Simulation summary

Within PBEsol, ordered Ni5Sn0.5Ge0.5 (C2/m) is found to have a volume of the conventional unit cell of 270.0 Å³ and a number of atoms in the cell of 24.

Rb2CdFCl3 (Immm) was studied in HSE06, where its volume of the conventional unit cell (14 atoms) equals 394.5 Å³.